Simulation summary

Compound; Functional; ΔE_f [eV atom⁻¹]
rhombohedral double perovskite Sr2CrOsO6; r²SCAN; -2.44